r2SCAN run on tetragonal NbRh4Pt4 in #139 finished: real part of the dielectric function at 633 nm = -8.8, ε_2 at 633 nm = 33
r2SCAN+U+rVV10 run on Mn(CO3)(SO4) in P21/m finished: ⟨V_Bader⟩(Mn) = 7.1 Å^3, ⟨V_Bader⟩(C) = 3.5 Å^3, ⟨V_Bader⟩(S) = 3.3 Å^3, ⟨V_Bader⟩(O) = 14.9 Å^3